First-principles data

r2SCAN+rVV10 run on monoclinic PaSnI6 (C2/m) finished: energy above hull = 11 meV/atom, cohesive energy = 3.27 eV/atom, density = 5.25 g/cm³, formation energy with spin-orbit coupling = -0.870 eV/atom
r2SCAN+rVV10 run on rhombohedral Bi2GeTe4 (R-3m) finished: energy above hull = 22 meV/atom, cohesive energy = 2.93 eV/atom, density = 7.31 g/cm³, formation energy with spin-orbit coupling = -0.139 eV/atom; vs measured: density = 7.512 g/cm³ (trigonal, X-ray density), formation enthalpy = -114 kJ/mol
r2SCAN run on monoclinic ordered Hg0.5Cd0.5GeO3 (C2/c) finished: energy above hull = 1 meV/atom, cohesive energy = 4.08 eV/atom, density = 6.66 g/cm³, formation energy with spin-orbit coupling = -1.446 eV/atom
r2SCAN+rVV10 run on C2H8Br2N2Zn (Ima2) finished: energy above hull = 73 meV/atom, cohesive energy = 3.67 eV/atom, density = 2.84 g/cm³
r2SCAN+rVV10 run on triclinic Al3(PO4)2F3·7H2O (P-1) finished: energy above hull = 1 meV/atom, cohesive energy = 4.60 eV/atom, density = 2.41 g/cm³
r2SCAN run on CuZnPdF6 (P-31c) finished: energy above hull = 34 meV/atom, cohesive energy = 3.55 eV/atom, density = 5.30 g/cm³
r2SCAN run on tetragonal Rb2KAsO4 (I-42m) finished: energy above hull = 86 meV/atom, cohesive energy = 3.85 eV/atom, density = 3.52 g/cm³
r2SCAN+U run on Cs2CeBr5 (Pnma) finished: energy above hull = 0.0 meV/atom, density = 4.29 g/cm³
r2SCAN+rVV10 run on tetragonal ordered SrTe0.5Se0.5 (P4/mmm) finished: energy above hull = 43 meV/atom, cohesive energy = 4.44 eV/atom, density = 4.68 g/cm³, formation energy with spin-orbit coupling = -2.166 eV/atom
r2SCAN+rVV10 run on Tl2SeBr4Cl2 (I4/mmm) finished: energy above hull = 2 meV/atom, cohesive energy = 2.44 eV/atom, density = 5.62 g/cm³, formation energy with spin-orbit coupling = -0.619 eV/atom
r2SCAN+rVV10 run on LiTlSrCl4 (P21/m) finished: energy above hull = 54 meV/atom, cohesive energy = 3.76 eV/atom, density = 3.96 g/cm³, formation energy with spin-orbit coupling = -2.135 eV/atom
r2SCAN+rVV10 run on monoclinic C18H16O4 (P21) finished: energy above hull = 195 meV/atom, cohesive energy = 5.15 eV/atom, density = 1.42 g/cm³
r2SCAN run on tetragonal NaAg2InF8 (I422) finished: energy above hull = 6 meV/atom, cohesive energy = 3.46 eV/atom, density = 5.42 g/cm³
r2SCAN+rVV10 run on BaIn2P2 (P63/mmc) finished: energy above hull = 6 meV/atom, cohesive energy = 3.69 eV/atom, density = 5.14 g/cm³
r2SCAN+rVV10 run on orthorhombic KAc2I7 (Cmmm) finished: energy above hull = 143 meV/atom, cohesive energy = 3.55 eV/atom, density = 4.29 g/cm³, formation energy with spin-orbit coupling = -1.653 eV/atom
r2SCAN+rVV10 run on C26H30O10 (P-1) finished: energy above hull = 216 meV/atom, cohesive energy = 4.85 eV/atom, density = 1.48 g/cm³
r2SCAN+rVV10 run on Ba4Te2SeS (P2/m) finished: energy above hull = 24 meV/atom, cohesive energy = 4.70 eV/atom, density = 4.93 g/cm³, formation energy with spin-orbit coupling = -2.240 eV/atom
r2SCAN run on CsGeB3O7 (Pna21) finished: energy above hull = 0.0 meV/atom, cohesive energy = 5.99 eV/atom, density = 3.51 g/cm³
r2SCAN+rVV10 run on tetragonal Fr4HfSe4 (I-42m) finished: energy above hull = 0.0 meV/atom, density = 5.86 g/cm³, formation energy with spin-orbit coupling = -1.469 eV/atom
r2SCAN+rVV10 run on Ruddlesden–Popper Cs2SnI4 finished: energy above hull = 32 meV/atom, cohesive energy = 2.80 eV/atom, density = 4.17 g/cm³, formation energy with spin-orbit coupling = -1.231 eV/atom
r2SCAN run on CaFe2O4-type SrSc2O4 finished: energy above hull = 0.0 meV/atom, cohesive energy = 6.68 eV/atom, density = 4.60 g/cm³; vs measured: density = 4.59 g/cm³
r2SCAN run on cubic BaCu3Ti4O12 (Im-3) finished: energy above hull = 87 meV/atom, cohesive energy = 5.84 eV/atom, density = 5.64 g/cm³
r2SCAN+U run on monoclinic SrCaMnGaO5 (C2) finished: energy above hull = 1 meV/atom, density = 4.80 g/cm³
r2SCAN+rVV10 run on rhombohedral C21H21ClSn (R3) finished: energy above hull = 148 meV/atom, cohesive energy = 4.95 eV/atom, density = 1.53 g/cm³, formation energy with spin-orbit coupling = -0.047 eV/atom
r2SCAN+U run on LiFeV(P2O7)2 (P1) finished: energy above hull = 8 meV/atom, density = 3.00 g/cm³
r2SCAN run on monoclinic Rb6Si2O7 (P21/c) finished: energy above hull = 0.0 meV/atom, cohesive energy = 4.57 eV/atom, density = 3.95 g/cm³
r2SCAN+rVV10 run on orthorhombic Rb2PtAs2 (Cmcm) finished: energy above hull = 0.0 meV/atom, cohesive energy = 3.38 eV/atom, density = 5.73 g/cm³, formation energy with spin-orbit coupling = -0.582 eV/atom
r2SCAN+U run on rhombohedral Bi2FeAlO6 (R3) finished: energy above hull = 45 meV/atom, density = 8.34 g/cm³, formation energy with spin-orbit coupling = -1.832 eV/atom
r2SCAN+rVV10 run on monoclinic C11H9F2NO3 (P21) finished: energy above hull = 256 meV/atom, cohesive energy = 5.09 eV/atom, density = 1.63 g/cm³
r2SCAN run on monoclinic KNpTiO5 (C2/c) finished: energy above hull = 67 meV/atom, cohesive energy = 6.10 eV/atom, density = 5.15 g/cm³, formation energy with spin-orbit coupling = -3.104 eV/atom
r2SCAN+rVV10 run on monoclinic CsMnPaSe4 (P21/m) finished: energy above hull = 67 meV/atom, cohesive energy = 4.50 eV/atom, density = 5.80 g/cm³, formation energy with spin-orbit coupling = -1.380 eV/atom
r2SCAN+rVV10 run on triclinic NbSe2ICl (P-1) finished: energy above hull = 5 meV/atom, cohesive energy = 3.90 eV/atom, density = 5.13 g/cm³, formation energy with spin-orbit coupling = -0.912 eV/atom